* PbGa2UCl8 [P2/m, No. 10]: r²SCAN+rVV10 field gradient Vzz (Pb) 14.2 ×10²¹ V/m², field gradient's asymmetry (Pb) 0.93, field gradient Vzz (Ga) 4.31 ×10²¹ V/m², field gradient's asymmetry (Ga) 0.48, quadrupole coupling size (Ga) 17.8 MHz, highest NQR line (Ga) 9.25 MHz
* Gd2FeSbO7 [Imma, No. 74]: r²SCAN+U field gradient Vzz (Fe) -5.76 ×10²¹ V/m², field gradient's asymmetry (Fe) 0.81, field gradient Vzz (Sb) 13.0 ×10²¹ V/m², field gradient's asymmetry (Sb) 0.34, quadrupole coupling size (Sb) 170 MHz, highest NQR line (Sb) 50.0 MHz
* BaMnIrP2 [I-4m2, No. 119]: r²SCAN field gradient Vzz (P) 3.51 ×10²¹ V/m², field gradient's asymmetry (P) 0.85
* Rb3NaAg2As2 [Pm]: r²SCAN+rVV10 field gradient Vzz (Na) 0.93 ×10²¹ V/m², field gradient's asymmetry (Na) 0.60, quadrupole coupling size (Na) 2.33 MHz, highest NQR line (Na) 1.23 MHz, field gradient Vzz (Ag) -20.4 ×10²¹ V/m², field gradient's asymmetry (Ag) 0.24